Compound	Symmetry	Theory	Remark	Result
Zr4Al4C7	P-3m1, #164	DFT (r2SCAN)	-	ρ_calc 5.01 g/cm³; formation energy ΔEcp relative to the most competing phases 34 meV per atom; atomization energy per atom 6.67 eV atom⁻¹; DOS at the Fermi level 0.14 per eV per atom
Sb3AsS6	Pmn21, #31	r2SCAN+rVV10	-	ρ_calc 4.36 g/cm³; formation energy ΔEcp relative to the most competing phases 21 meV per atom; atomization energy per atom 3.25 eV atom⁻¹
Mg2ZnO3	Cmc21, #36	DFT (r2SCAN)	-	ρ_calc 3.80 g/cm³; formation energy ΔEcp relative to the most competing phases 72 meV per atom; atomization energy per atom 4.69 eV atom⁻¹
Zr0.53La0.36Y0.11O1.77 glass	-	r2SCAN+rVV10	a learned potential made the glass	volumetric mass density 5.826 g/cm³; elastic modulus (E) 120.622 GPa; mean number of nearest neighbours around a cation 6.597; mean bond length ⟨d⟩ 2.294 Å; E_form -3.735 eV atom⁻¹